- Rb₅Br₄F [I4, #79]: r2SCAN+rVV10 shifted to the HSE06 gap refractive index at 589 nm (across c) 1.60, refractive index at 589 nm (along c) 1.61
- LaScC₂ [P1̄, #2]: r2SCAN+rVV10 net moment 0.00 μB/atom
- delafossite silver indium oxide [R3̄m, #166]: r2SCANh calculated band gap 1.49 eV; vs observed: band gap 1.92 eV (α, delafossite)
- La₅Mo₄O₁₆ [P1, #1]: r2SCAN+U energy of formation -2.99 eV/atom
- ZrRuZn₁₁ [C2/m, #12]: r2SCAN meta-GGA states at the Fermi level 0.38 per eV per atom
- Pb2HfNbSe6 [P4/mmm]: GGA-PBEsol density of states within about 0.2 eV of the Fermi level 0.488 states/eV per atom
- La₅Ni₂Pd₅ [C2/m, #12]: r2SCAN meta-GGA elastic constant (C44) 18.8 GPa, elastic constant (C55) 23.8 GPa, elastic constant (C66) 12.1 GPa, elastic constant (C15) 9.9 GPa, elastic constant (C25) 2.8 GPa, elastic constant (C35) -2.7 GPa
- MgTlAlSeTe₃ [P1, #1]: r2SCAN meta-GGA (remark: without LO-TO splitting) top optical phonon 338 cm-1
- LiAg₂BiCl₆ [R3, #146]: HSE06+BSE binding energy of the lowest direct exciton 0.883 eV, energy of the lowest bright exciton 3.479 eV, refractive index at 589 nm with excitons 2.165
- perovskite yttrium scandate, free carriers (electrons): r2SCAN + spin-orbit coupling Seebeck coefficient at 300 K (doping 1e+18 per cm³) -694 μV/K, Seebeck coefficient at 300 K (doping 1e+19 per cm³) -497 μV/K, Seebeck coefficient at 300 K (doping 1e+20 per cm³) -305 μV/K, Seebeck coefficient at 300 K (doping 1e+21 per cm³) -156 μV/K
- boron trioxide (B₂O₃) [I2₁3, #199]: r2SCAN+rVV10 density 0.54 g/cm³, energy above competing phases 93 meV/atom, cohesive energy 6.72 eV/atom; vs observed: B2O3 (amorphous): density 1.844 g/cm³ (291 to 298 K); B2O3 (phase not stated): cohesive energy 754.43 kcal/mol (single crystal, atomization enthalpy at 298.15 K)
- Heusler MgNi₂Sb, 121Sb Mössbauer resonance: r2SCAN meta-GGA isomer shift against InSb (Sb) 3.26 mm/s, quadrupole coupling (Sb) 0.00 mm/s
- BiGaCr₂S₆ [P2₁/m, #11]: r2SCAN shifted to the HSE06 gap calculated onset above band gap 0.31 eV, onset of direct absorption at 10 per μm 2.53 eV, direct absorption at 589 nm 0.00 per μm, efficiency of an ideal solar cell 0.5 μm thick by direct absorption 15.8 %
- Tl₃YSc₂Te₆ [C2/m, #12]: r2SCAN+rVV10 mean Bader basin volume (Tl) 31.3 Å³, mean Bader basin volume (Y) 16.4 Å³, mean Bader basin volume (Sc) 12.1 Å³, mean Bader basin volume (Te) 41.8 Å³
- Ca₂ZnBi₂ [Cmc2₁, #36]: r2SCAN + spin-orbit coupling (remark: The undoped crystal's own electrons and holes change the coefficient by 10 μV/K or more up to 10¹⁹ per cm³ at 300 K, up to 10²⁰ at 600 K and up to 10²⁰ at 900 K, and the second set's often at heavier doping and lower temperature too. Those values, of which some even have their sign reversed, hang on the overlap, and on giving electrons and holes the same relaxation time. r2SCAN can close a real gap. HSE06 gives these bands no gap) undoped Seebeck coefficient with scattering by density of states (300 K) -3 μV/K, undoped Seebeck coefficient with scattering by density of states (600 K) 2 μV/K, undoped Seebeck coefficient with scattering by density of states (900 K) 8 μV/K
- MgIr₂Si [Cmcm, #63]: r2SCAN meta-GGA nearest neighbours (Ir–Si) 2.42 Å, nearest neighbours (Mg–Ir) 2.77 Å
- SrCu₄Al₈ [I4/mmm, #139]: r2SCAN meta-GGA mean Bader charge (Sr) 1.18 e, mean Bader charge (Cu) -1.29 e, mean Bader charge (Al) 0.50 e
- ordered CdTe₀.₂₅Se₀.₇₅ [P4̄3m, #215]: HSE06+D3 calculated band gap 1.46 eV
- rock-salt CaO [Fm-3m], Ca 2p core level, reference: calcium, in space group 225: r2SCAN meta-GGA binding energy from the valence band top 343.58 eV, binding energy shift -2.62 eV, initial state part of the shift -5.15 eV, screening part of the shift 2.53 eV
- C₁₀H₂₂Cl₂CuN₂ [C2, #5]: r2SCAN+rVV10 distance to the next valence band of its spin 0.92 eV
- Ba₂SnBiAs [P2₁/m, #11], at T = 300 K: r2SCAN+rVV10 median free path (heat carriers) 7.1 nm, median speed (heat carriers) 1.2 km/s, median lifetime (heat carriers) 5.1 ps
- Sr₂U(SeH)Se₄ [Cmc2₁, #36]: r2SCAN+rVV10 net moment 0.00 μB/atom
- MnGaSn [I4mm, #107], (001) plane strained biaxially by +1%: DFT-LDA calculated band gap 0.00 eV
- La₅CuPb₃ [P6₃/mcm, #193]: r2SCAN meta-GGA calculated band gap 0.00 eV
- HfTi3N4 [Cmmm]: r2SCAN meta-GGA rms displacement along one axis at 298 K (Hf) 0.050 Å, rms displacement along one axis at 298 K (Ti) 0.063 Å, rms displacement along one axis at 298 K (N) 0.059 Å
- Tl3Cr2UTe6 [C2/m]: HSE06 hybrid DFT calculated band gap 0.00 eV
- AgIn3P2Te2 [P-4m2]: r2SCAN+rVV10 bulk modulus 56 GPa
- LaCuTeS [R-3m]: r2SCAN+rVV10 shifted to the HSE06 gap refractive index at long wavelengths 2.86, electronic permittivity 8.18, refractive index at 589 nm 3.29, birefringence at long wavelengths 0.061, birefringence at 589 nm 0.196, onset of direct absorption at 1 per μm 2.19 eV
- Ca₂ZnWN₄ [Pmn2₁, #31], p-type transport: HSE06 + spin-orbit coupling Seebeck coefficient at 300 K (doping 1e+18 per cm³) 739 μV/K, Seebeck coefficient at 300 K (doping 1e+19 per cm³) 541 μV/K, Seebeck coefficient at 300 K (doping 1e+20 per cm³) 346 μV/K, Seebeck coefficient at 300 K (doping 1e+21 per cm³) 169 μV/K
- rhombohedral GeTe (112̄0)/cubic Lu₂O₃ (110) junction: r2SCAN+rVV10 with HSE06 band edges valence offset (film less substrate) 3.24 eV, conduction offset (film less substrate) -1.77 eV
- SbSiTe3 [R-3], Si vacancy, in the growth that favours it most: r2SCAN+rVV10 with HSE06 band edges formation energy with Fermi level at valence band top (charge -4) 2.21 eV
- Ba₃ZnPtO₆ [R3̄c, #167], p-type transport: r2SCAN + spin-orbit coupling Seebeck coefficient at 600 K (doping 1e+18 per cm³) 756 μV/K, Seebeck coefficient at 600 K (doping 1e+19 per cm³) 558 μV/K, Seebeck coefficient at 600 K (doping 1e+20 per cm³) 359 μV/K, Seebeck coefficient at 600 K (doping 1e+21 per cm³) 153 μV/K